DFT results

Formula	Case	Theory	Remark	ΔΦBn (doped − undoped) [eV]
interfacial La_Ni in NiSi(001)/Si(001)	impurity sheet density 1.12×10¹⁴ cm⁻²	HSE06	another sort of site lies lower; an idealized interface; the same calculation in r2SCAN failed its lab check	-0.27